We ran DFT (r2SCAN) on SrBi2O6 in P-31m, trigonal and found that its bulk modulus is 82 GPa. When Sr2H3Br in P-3m1, trigonal is calculated with DFT (PBEsol), the bulk modulus is 39 GPa. When CaYAgIn in F-43m, cubic is calculated with DFT (r2SCAN), the bulk modulus is 54 GPa. We ran DFT (r2SCAN) on Cu2CdSnSeS3 in Cm, monoclinic and found that its bulk modulus is 69 GPa. When MgYNO in Pmc21, orthorhombic is calculated with DFT (PBEsol), the bulk modulus is 117 GPa. When Ta8W in I4/mmm, tetragonal is calculated with DFT (r2SCAN), the bulk modulus is 213 GPa. We ran r²SCAN+rVV10 on ScCd2Sn in P4/mmm, tetragonal and found that its bulk modulus is 75 GPa. When Mg2Zn5STe6 in R3m, rhombohedral is calculated with DFT (PBEsol), the bulk modulus is 47 GPa. We ran DFT (r2SCAN) on PrPd2Ga in Pnma, orthorhombic and found that its bulk modulus is 107 GPa. When Sm2NiPtO6 in P21/c, monoclinic is calculated with r²SCAN+U, the bulk modulus is 188 GPa. When Mn2PtS6 in C2/m is calculated with r²SCAN+rVV10, the bulk modulus is 40 GPa. We ran DFT (PBEsol) on InSb2Te in P-1 and found that its bulk modulus is 45 GPa.